According to hybrid DFT (HSE06), cubic Ba₂LaAsO₆ in Fm-3m has a computed minimum direct band gap of 5.70 eV and a computed energy gap including spin-orbit interaction of 5.65 eV.

At the hybrid DFT (HSE06) level, cubic Fr₂TlGaF₆ in Fm-3m shows a computed minimum direct band gap of 6.53 eV, a computed energy gap including spin-orbit interaction of 5.78 eV and a computed SOC-corrected minimum direct gap of 6.15 eV.

At the hybrid DFT (HSE06) level, As4Se2S3 in C2/c shows a computed minimum direct band gap of 1.56 eV and a computed energy gap including spin-orbit interaction of 1.37 eV.

At the hybrid DFT (HSE06) level, NaPmTe2 in R-3m (remark: 4f levels left out) shows a computed minimum direct band gap of 2.77 eV, a computed energy gap including spin-orbit interaction of 1.42 eV and a computed SOC-corrected minimum direct gap of 2.50 eV.